At the r²SCAN level, HLaRuSi in P4/nmm shows a unit cell volume of 136.4 Å³ and a number of atoms in the cell of 8.

According to PBEsol, Al6AsP4Sb in P3m1 has a cell volume V (Z = 1) of 265.7 Å³.

At the PBE level, PbSi2N4 in I-42d shows a unit-cell volume of 337.6 Å³, a number of atoms in the cell of 28 and a volume per atom of 12.06 Å³.

At the r²SCAN level, NiRh2 in Immm shows a cell volume V (Z = 2) of 77.04 Å³.

According to PBE, WC-type MoP has a unit cell volume of 29.38 Å³ and a number of formula units Z of 1.

At the r2SCAN+rVV10 level, Y5NiSe4 in I4/m shows a conventional cell volume (Z = 2) of 471.0 Å³.

At the SevenNet-l3i5 (machine-learned potential) level, Mn3Fe2Co2 in R3m shows a unit cell volume (hexagonal axes, 21 atoms) of 222.4 Å³.

At the r²SCAN level, Cs8Ir7LaO24 in R-3m shows a unit cell volume (hexagonal axes, 120 atoms) of 2123 Å³ and a volume per atom of 17.69 Å³.

At the vdW-DF-C09 level, C5WZr4 in R-3m shows a cell volume V (hexagonal axes) of 366.9 Å³ and a number of formula units Z of 3.

According to HSE06+D3, C6H6O4 in P2_1 has a conventional cell volume of 303.8 Å³, a number of formula units Z of 2 and a volume per atom of 9.494 Å³.

At the r²SCAN level, CaGeTe2 in R-3m shows a conventional cell volume (hexagonal axes) of 359.2 Å³ and a number of atoms in the cell of 12.

According to r2SCAN+U, Cs2O12Pu3Th in R-3 has a unit cell volume (hexagonal axes) of 1074 Å³, a number of atoms in the cell of 54 and a volume per atom of 19.88 Å³.